DFT-r2SCAN predicts that LiMgNi2Ti8N12 (C2/m, monoclinic) (remark: the magnetic order is undecided) has a maximum on-site magnetic moment of 0.73 μB, a saturation magnetization of 0.06 T, an unsigned degree of spin polarisation at E_F of 35 % and an E(lowest non-FM order) − E(FM) of 0.0 meV per magnetic atom.

r2SCAN+rVV10 predicts that AuTa2Se6 (C2/m) has a ρλ figure of merit along the worst transport axis of 284 ×10⁻¹⁶ Ω m².